Computed values

Within r²SCAN+rVV10, Pa-3 RuS2(100) on P-4m2 Si3Ge(110) [diamond structure (100)] is found to have a shortest distance across the interface of 2.17 Å and an interface dipole of 0.23 eV. Within r²SCAN+U, monoclinic NaAgPuBr₅ (space group C2/c) is found to have a m(Pu) of 4.81 μB. Within r²SCAN, hexagonal GaV₄N₃ (space group P6₃/mmc) is found to have a V/N of 10 Å3/atom. La on Ca's site in scheelite-type CaMoO4 (space group I41/a) was studied in r²SCAN with HSE06 band edges (remark: further charges may be stable), where its ZPL energy for hole capture by the 0 charge state equals 3.78 eV, its Franck–Condon relaxation energy on hole trapping by the 0 charge state equals 0.91 eV, its average phonon energy for hole capture in charge state 0 equals 85 meV, its lower bound on the Huang–Rhys factor S for hole capture in charge state 0 equals 10.7, its classical activation barrier to radiationless hole capture at a centre of charge 0 equals 2.28 eV and its free-to-bound emission peak (radiative hole capture, initial q = 0) equals 2.88 eV. Ti3TaIn2 (space group P4/mmm) (at 7.5 GPa) was studied in r²SCAN, where its lowest Γ-point phonon frequency excluding acoustic modes (imaginary reported as negative) equals 104.5 cm⁻¹. tetragonal SrCaRuO₄ (space group I4mm) was studied in r²SCAN, where its mean Ru spin magnetic moment including the spin polarization it induces equals 1.99 μB. Within r²SCANh, PbTiO4 (space group I41md) is found to have a computed band gap Eg of 2.5 eV. An Oᵢ center in monoclinic Sr₃W₂O₉ (space group C2/c) was studied in r²SCAN with HSE06 band edges, where its trap level Et − Ev (+4/+3) equals 0.60 eV, its trap depth Ec − Et (+4/+3) equals 3.69 eV, its trap level Et − Ev (+3/+2) equals 1.23 eV, its trap depth Ec − Et (+3/+2) equals 3.07 eV, its trap level Et − Ev (+2/0) equals 1.37 eV and its trap depth Ec − Et (+2/0) equals 2.93 eV. ZrPtPb (space group F-43m) was studied in r²SCAN, where its net magnetic moment μ equals 0.0 μB/atom. Within r²SCAN+rVV10, YAuSnTe3 (space group P21/m) is found to have an effective mass of holes in the b direction of 0.19 m₀, a m*h (∥ [101̄]) of 0.37 m₀ and a hole effective mass at 14° from [101] of 1.0 m₀. Hole transport in orthorhombic Nb₅Ga₁₃ (space group Cmmm) was studied in HSE06 with spin–orbit coupling, where its 900 K Seebeck coefficient when doped to 1e+18 carriers per cubic centimeter equals 27 uV/K, its 900 K Seebeck coefficient when doped to 1e+19 carriers per cubic centimeter equals 27 uV/K, its 900 K Seebeck coefficient when doped to 1e+20 carriers per cubic centimeter equals 27 uV/K and its 900 K Seebeck coefficient when doped to 1e+21 carriers per cubic centimeter equals 25 uV/K. Electrons in Lu4Zr3O12 (space group P-1) was studied in r²SCAN with spin–orbit coupling, where its peak τ-scaled power factor σS²/τ at room temperature equals 6.6 ×10¹⁰ W/(m K² s), its peak τ-scaled power factor σS²/τ at 600 K equals 13 ×10¹⁰ W/(m K² s) and its peak τ-scaled power factor σS²/τ at 900 K equals 15 ×10¹⁰ W/(m K² s).